Calculated properties

1. BaYAuSe3 in Cmcm: derived from the RPA on the volume (on r²SCAN's orbitals) density calculated in the random-phase approximation 6.91 g/cm^3